First-principles data

## Ca₀.₂₅Y₀.₇₅B₆ (space group Pm-3m), configurationally random alloy
r2SCAN meta-GGA results
enthalpy of mixing: -6.5 meV/atom
interaction parameter Ω: -0.242 eV per shared site
ρ: 3.41 g/cm3
departure of the cell volume from Vegard's law (positive if larger): -0.2 %

## Mg₂Ge₀.₃₇₁Si₀.₆₂₉ (space group Fm-3m), configurationally random alloy
r2SCAN meta-GGA results
enthalpy of mixing: 0.0 meV/atom
interaction parameter Ω: 0.000 eV per shared site
ρ: 2.42 g/cm3
departure of the cell volume from Vegard's law (positive if larger): 0.0 %

## ScPt0.238Ni0.762Sn (space group P-62m), random alloy
r2SCAN meta-GGA results
enthalpy of mixing: 4.9 meV/atom
interaction parameter Ω: 0.080 eV per shared site
ρ: 7.81 g/cm3
departure of the cell volume from Vegard's law (positive if larger): 0.3 %

## Mg₀.₀₆₇Ge₀.₉₃₃Te (space group R3m), configurationally random alloy
r2SCAN+rVV10 results
enthalpy of mixing: 8.0 meV/atom
interaction parameter Ω: 0.258 eV per shared site
ρ: 6.04 g/cm3
departure of the cell volume from Vegard's law (positive if larger): 0.0 %

## Ag₀.₇₅Cu₂.₂₅PSe₄ (space group Pmn2₁), configurationally random alloy
r2SCAN meta-GGA results
enthalpy of mixing: 13.4 meV/atom
interaction parameter Ω: 0.191 eV per shared site
ρ: 5.53 g/cm3
departure of the cell volume from Vegard's law (positive if larger): 0.4 %

## MgAl₀.₅V₁.₅O₄ (space group I4₁/a), configurationally random alloy
r2SCAN+U results
enthalpy of mixing: 8.8 meV/atom
interaction parameter Ω: 0.164 eV per shared site
ρ: 4.07 g/cm3

## GaS₀.₅Se₀.₅ (space group P6₃/mmc), configurationally random alloy
r2SCAN+rVV10 results
enthalpy of mixing: 4.6 meV/atom
interaction parameter Ω: 0.037 eV per shared site
ρ: 4.49 g/cm3
departure of the cell volume from Vegard's law (positive if larger): 0.4 %

## Y₀.₆₂₅Lu₀.₃₇₅VO₃ (space group Pnma), configurationally random alloy
r2SCAN+U results
enthalpy of mixing: 1.3 meV/atom
interaction parameter Ω: 0.029 eV per shared site
net spin magnetic moment per atom: 0.40 Bohr magnetons per atom
ρ: 6.55 g/cm3
departure of the cell volume from Vegard's law (positive if larger): 0.0 %

## CuGa₀.₃₇₅Al₀.₆₂₅Te₂ (space group I-42d), configurationally random alloy
r2SCAN+rVV10 results
enthalpy of mixing: 0.5 meV/atom
interaction parameter Ω: 0.008 eV per shared site
ρ: 5.57 g/cm3
departure of the cell volume from Vegard's law (positive if larger): 0.0 %

## LuRh₀.₂₅Ni₀.₇₅O₃ (space group Pnma), configurationally random alloy
r2SCAN+U results
enthalpy of mixing: -9.0 meV/atom
interaction parameter Ω: -0.240 eV per shared site
net spin magnetic moment per atom: 0.15 Bohr magnetons per atom
ρ: 9.16 g/cm3
departure of the cell volume from Vegard's law (positive if larger): 1.3 %

## Sr4Hf0.714Ti2.286O10 (space group I4/mmm), random alloy
r2SCAN meta-GGA results
enthalpy of mixing: 5.3 meV/atom
interaction parameter Ω: 0.167 eV per shared site
ρ: 5.59 g/cm3
departure of the cell volume from Vegard's law (positive if larger): 0.0 %

## MgSe₀.₁₀₄Te₀.₈₉₆ (space group P6₃mc), configurationally random alloy
r2SCAN+rVV10 results
enthalpy of mixing: 5.6 meV/atom
interaction parameter Ω: 0.121 eV per shared site
ρ: 3.74 g/cm3
departure of the cell volume from Vegard's law (positive if larger): -0.1 %